{"formula": "Y6Mg23Te", "sg": "Fm-3m", "xc": "DFT (r2SCAN)", "Re ε_r at 633 nm wavelength": -9.6, "imaginary dielectric function ε_2(633 nm)": 22}
{"formula": "YPd4Sn", "sg": "Pbam", "xc": "DFT (r2SCAN)", "Re ε_r at 633 nm wavelength": -5.1, "imaginary dielectric function ε_2(633 nm)": 15}
{"formula": "La4AgZn", "sg": "P4/mmm", "xc": "DFT (r2SCAN)", "Re ε_r at 633 nm wavelength": -7.0, "imaginary dielectric function ε_2(633 nm)": 23}
{"formula": "YZrGa6", "sg": "P4/mmm", "xc": "DFT (r2SCAN)", "Re ε_r at 633 nm wavelength": -4.6, "imaginary dielectric function ε_2(633 nm)": 31}
{"formula": "V2CrAl", "sg": "P4/mmm", "xc": "DFT (r2SCAN)", "Re ε_r at 633 nm wavelength": 19, "imaginary dielectric function ε_2(633 nm)": 35}
{"formula": "Ba2Pd3ZnGa4", "sg": "P-4m2", "xc": "DFT (r2SCAN)", "Re ε_r at 633 nm wavelength": -11, "imaginary dielectric function ε_2(633 nm)": 17}
{"formula": "TbFe4Al8", "sg": "I4/mmm", "xc": "DFT (r2SCAN)", "Re ε_r at 633 nm wavelength": 0.00, "imaginary dielectric function ε_2(633 nm)": 18}
{"formula": "La4PtAsTe2", "sg": "P2/m", "xc": "r2SCAN+rVV10", "Re ε_r at 633 nm wavelength": 6.6, "imaginary dielectric function ε_2(633 nm)": 4.2}
{"formula": "La2Pd4Pt2P", "sg": "I4/mmm", "xc": "DFT (r2SCAN)", "Re ε_r at 633 nm wavelength": 1.9, "imaginary dielectric function ε_2(633 nm)": 13}
{"formula": "Y2Mg", "sg": "Cmcm", "xc": "DFT (r2SCAN)", "Re ε_r at 633 nm wavelength": -1.1, "imaginary dielectric function ε_2(633 nm)": 21}
{"formula": "AgSnSb2Te4", "sg": "P2/m", "xc": "r2SCAN+rVV10", "Re ε_r at 633 nm wavelength": -19, "imaginary dielectric function ε_2(633 nm)": 40}
{"formula": "thiospinel CuCo2S4", "xc": "DFT (r2SCAN)", "Re ε_r at 633 nm wavelength": 11, "imaginary dielectric function ε_2(633 nm)": 16}
{"formula": "Sc2PtAu", "sg": "P4/mmm", "xc": "DFT (r2SCAN)", "Re ε_r at 633 nm wavelength": -4.7, "imaginary dielectric function ε_2(633 nm)": 5.3}
{"formula": "Y4PtAsS2", "sg": "P2/m", "xc": "DFT (r2SCAN)", "Re ε_r at 633 nm wavelength": 4.8, "imaginary dielectric function ε_2(633 nm)": 4.1}
{"formula": "SrRh6Si3As", "sg": "P-6m2", "xc": "DFT (r2SCAN)", "Re ε_r at 633 nm wavelength": 5.3, "imaginary dielectric function ε_2(633 nm)": 24}
{"formula": "TaCoGa5", "sg": "P4/mmm", "xc": "DFT (r2SCAN)", "Re ε_r at 633 nm wavelength": 3.5, "imaginary dielectric function ε_2(633 nm)": 21}